When Cu2Al2TeSeS2 (space group P1, triclinic) is calculated with SOGGA, the cell volume is 164.7 Å³ and the number of formula units Z is 1.
When HgSc2Se2Te2 (space group C2) is calculated with DFT (LDA), the cell volume (Z = 2) is 427.5 Å³.
When lead(II) oxide (space group Pmn2_1, orthorhombic) is calculated with r2SCAN+rVV10, the cell volume is 74.79 Å³ and the number of formula units Z is 2.
We ran DFT-r2SCAN on Sc2Hf3Zr3N8 (space group Fmmm, orthorhombic) and found that its cell volume (64 atoms) is 747.1 Å³.
When yttrium titanium tantalate (space group P-31c, trigonal) is calculated with rSCAN, the cell volume (Z = 2) is 223.4 Å³.
We ran rVV10 on ZnAt2 (space group P4_2/nmc, tetragonal) and found that its cell volume is 237.5 Å³, its number of formula units Z is 2 and its volume per atom is 39.59 Å³.
When In2ScN3 (space group P3m1, trigonal) is calculated with rSCAN, the cell volume (Z = 2) is 181.9 Å³ and the volume per atom is 15.16 Å³.
We ran DFT-PBE on strontium selenite (space group P2_1/c, monoclinic) and found that its cell volume is 335.6 Å³, its number of atoms in the cell is 20 and its volume per atom is 16.78 Å³.
We ran DFT (LDA) on Nb2C (space group P-3m1) and found that its cell volume (Z = 1) is 40.75 Å³ and its volume per atom is 13.58 Å³.
We ran DFT-HSE06 on NiPbO3 (space group R-3) (remark: doubtful: it relaxed to a cell whose proportions differ from the given one's by over 8%) and found that its cell volume (hexagonal axes) is 502.3 Å³ and its number of atoms in the cell is 30.
When CaBi5 (space group P-3m1, trigonal) is calculated with DFT-r2SCAN, the cell volume is 371.6 Å³ and the number of atoms in the cell is 12.
When Ti2N2S (space group P-3m1, trigonal) is calculated with MACE-MPA-0 (machine-learned potential), the cell volume is 61.23 Å³, the number of formula units Z is 1 and the volume per atom is 12.25 Å³.
We ran DFT-r2SCAN on B20 cobalt monogermanide (space group P2_13, cubic) and found that its cell volume (8 atoms) is 96.56 Å³ and its volume per atom is 12.07 Å³.
When BiTiO3Br (space group C2/m, monoclinic) is calculated with r2SCAN+rVV10, the cell volume (24 atoms) is 404.9 Å³.
When cubic indium phosphide (space group F-43m, cubic) is calculated with DFT-PBE, the cell volume is 211.6 Å³ and the number of formula units Z is 4.
We ran DFT-r2SCAN on Pd3InGa2 (space group P6/mmm) and found that its cell volume (Z = 1) is 108.4 Å³.
We ran r2SCAN+rVV10 on Li6GeCN2 (space group Imm2, orthorhombic) and found that its cell volume (20 atoms) is 181.2 Å³.
When barium metavanadate (space group C222, orthorhombic) is calculated with DFT-r2SCAN, the cell volume is 851.6 Å³ and the number of atoms in the cell is 54.
When CuFeO2 (space group Pnma) is calculated with DFT-HSE06, the cell volume is 214.4 Å³ and the number of atoms in the cell is 16.
We ran DFT-r2SCAN on O3-sodium cobalt oxide (space group R-3m, rhombohedral) and found that its cell volume (hexagonal axes) is 111.4 Å³ and its number of atoms in the cell is 12.
When LaPt4Sn12 (space group Im-3, cubic) is calculated with DFT-r2SCAN, the cell volume (Z = 2) is 844.9 Å³.
When CdMgSSe (space group R3m, rhombohedral) is calculated with DFT-PBEsol, the cell volume (hexagonal axes, 24 atoms) is 607.4 Å³.
We ran DFT-r2SCAN on ZrNiGe4 (space group P4/mmm, tetragonal) and found that its cell volume (Z = 1) is 106.0 Å³.
We ran DFT-PBEsol on ZrSe (space group P6_3/mmc, hexagonal) and found that its cell volume (4 atoms) is 77.09 Å³.